First-principles data

| Formula | Space group | Theory | Result |
|---|---|---|---|
| CuLi4NBr2 | Immm | r²SCAN | hole mass (along a) 0.41 m_e; hole mass (along b) 25 m_e |
| PdNiZnO4 | Imma | r²SCAN+U | hole mass (along a) 0.82 m_e; hole mass (along b) 9.2 m_e |
| Pu2FrCl7 | Cmmm | r²SCAN+rVV10 | hole mass (along b) 31 m_e |
| TiMgPm2O6 | P2_1/c | r²SCAN | hole mass (at 6° from the normal to the ab plane) 2.6 m_e; hole mass (along b) 3.6 m_e; hole mass (at 6° from a) 4.3 m_e |
| AgHoRaS3 | C2/m | r²SCAN+rVV10 | hole mass (along b) 0.40 m_e; hole mass (along c) 0.77 m_e; hole mass (normal to the bc plane) 16 m_e |
| MnTe2S6 | C2/m | r²SCAN+rVV10 | hole mass (at 10° from the normal to the ab plane) 0.17 m_e; hole mass (at 10° from a) 1.1 m_e; hole mass (along b) 1.2 m_e |
| dilead oxycarbonate | P2_12_12_1 | r²SCAN | hole mass (along c) 3.5 m_e; hole mass (along a) 3.8 m_e; hole mass (along b) 4.4 m_e |
| Cu2RbI3 | Cmcm | r²SCAN+rVV10 | hole mass (along c) 4.9 m_e; hole mass (along b) 7.3 m_e; hole mass (along a) 9.2 m_e |